SrLaCuSe₃(0 1 0) slab (space group Cmcm, No. 63), top layer a half-occupied layer of Sr, then 2 Se, from the bulk band edges by HSE06 -> E_vac − E_CBM 1.87 eV
TiMn₅Al₄ (space group P4/mmm, No. 123) by r2SCAN -> interband ε_2 at 3 eV 14, interband ε_2 at 5 eV 7.2
CoOs₂Au₂Al₄(0 1 0) slab (space group Cmcm, No. 63), no spin by r2SCAN -> surface energy per unit area 1.08 J m-2
Ta₃Sb (space group Pm-3n, No. 223), neutral antimony monovacancy, Sb-rich by r2SCAN (remark: ends as Ta on Sb's site beside a vacancy of Ta) -> formation enthalpy 3.39 eV
Pb₂TiF₈ (space group C2/m, No. 12) by r2SCAN -> formation energy -3.10 eV atom⁻¹
GaAl₃P₂Bi₂ (space group R3m, No. 160), -0.75% biaxial strain in the (0001) plane by HSE03 -> strain energy 1.217 meV atom⁻¹, mean in-plane stress σ_∥ (positive = tensile) -0.975 GPa
TeAsCl (space group P63mc), sheet, 3 layers by r²SCAN+D3(BJ) -> energy of cleavage 0.64 J m-2
ZrMn3Pt12 (space group P4/mmm) by r²SCAN + spin-orbit coupling -> magnetocrystalline anisotropy constant -0.42 MJ/m³, MAE -0.21 meV per magnetic atom, total spin magnetisation (μ₀M_spin) 0.66 T
Ba₂SnGeN (space group P2₁/m, No. 11) by r²SCAN+rVV10 -> volume 28.8 Å^3/atom
Bi₄V₂O₁₁ (space group P-1, No. 2), oxygen self-interstitial, in the growth that favours it most by r²SCAN with HSE06 band edges (remark: further charges may be stable) -> defect formation energy of the +2 charge state for E_F at the valence band edge 0.32 eV, defect formation energy of the +1 charge state for E_F at the valence band edge 1.27 eV, defect formation energy of the 0 charge state for E_F at the valence band edge 2.26 eV, defect formation energy of the -2 charge state for E_F at the valence band edge 4.18 eV
Ba₅Ho₈Zn₄O₂₁ (space group I4/m, No. 87) by r2SCAN -> specific heat c_v at 298 K 0.308 J/g·K
V₅Ru₆Ge (space group P2/m, No. 10) by r2SCAN -> resistivity–mean free path product along the worst axis 45.8 ×10⁻¹⁶ Ω m²